Within GGA-PBEsol, Ge2 Ru1 Th1 [Pnma] is found to have a net spin moment of 0.0 μB per atom.
Pt2 Ti1 [Cmmm] (in the unit cell of TiAl$_2$) was studied in GGA-PBEsol, where its density of states within about 0.2 eV of the Fermi energy equals 0.887 states/eV per atom, its spin polarization near E$_F$ equals 22.51 % and its maximum local spin moment equals 0.319 μ_B.